First-principles data

According to optB88-vdW, monoclinic MgHg$_{3}$RhNi (space group C2/m) has an atomic volume of 21.0 Å3/atom.
According to PBEsol, the rhombohedral TiNb$_{3}$CN$_{3}$(11$\bar{2}$0) surface (space group R3m) (6.2 Å thick) has a N(E) within ~0.2 eV of E$_{F}$ of 0.542 states/eV per atom.
According to r2SCAN, chalcopyrite NaPN2 (space group I-42d) (remark: signs depend on the cell's orientation) has a second harmonic generation (SHG) coefficient d$_{14}$ of 3.87 pm/V.
According to r2SCAN+rVV10 shifted to the HSE06 gap, MgH2P2O6·4H2O (space group P-1) has a long-wavelength index of refraction of 1.55, an electronic part of the relative permittivity (ε$_{el}$) of 2.39, a real part of the complex refractive index at 589 nm of 1.56, a birefringence Δn at long wavelengths of 0.046, a birefringence Δn at 589 nm of 0.047 and an Abbe number of 69.
At the PET-OMAD-S (machine-learned potential) level, orthorhombic IrAl$_{7}$ (space group Pmmm) shows a lowest ω$_{opt}$(Γ) (< 0 if imaginary) of 82.97 cm-1.
According to r2SCAN+U, BaMo2O3(PO4)(P2O7) (space group Cc) has a conduction-band density-of-states effective mass of 7.1 m_e, an effective density of states in the conduction band at 300 K of 4.7e+20 per cm³, a separation between the lowest conduction band and the next one of the same spin of 0.00 eV, an energy separation to the opposite-spin conduction band minimum of 0.10 eV, an effective mass of holes of 2.3 m_e and a hole density-of-states effective mass of 1.6 m_e.
According to r2SCAN, AuAlSe2 (space group P42/m) has a lowest ω$_{opt}$(Γ) (< 0 if imaginary) of 44.55 cm-1.
At the r2SCAN level, tetragonal Y$_{2}$MgAu (space group P4/mmm) shows a shear modulus of 29.2 GPa, an E of 75.3 GPa, a Poisson ratio (ν) of 0.29, a calculated density of 6.61 g/cm3, an inverse volume compressibility of 57.4 GPa and an A$_{U}$ of 0.76.
According to r2SCAN + SOC, conduction electrons in orthorhombic AsPO$_{4}$ (space group Pnma) has a Seebeck coefficient α for a doping density of 1e+18/cm³ at 900 K of -765 uV/K, a Seebeck coefficient α for a doping density of 1e+19/cm³ at 900 K of -567 uV/K, a Seebeck coefficient α for a doping density of 1e+20/cm³ at 900 K of -369 uV/K and a Seebeck coefficient α for a doping density of 1e+21/cm³ at 900 K of -174 uV/K.
According to MACE-MPA-0 (machine-learned potential), orthorhombic Pt$_{6}$CuAgZn (space group Fmm2) has an E$_{form}$ of -0.15 eV/atom.
According to HSE06, monoclinic Cu$_{2}$HgSiTe$_{2}$S$_{2}$ (space group C2) has a calculated minimum direct energy gap of 1.01 eV and a calculated band-gap energy (incl. SOC) of 0.95 eV.
According to r2SCAN, the (100) surface of Y6Zn23 (space group Fm-3m) (ending in 4 Zn over Y4Zn3) has a vacuum work function of 4.25 eV.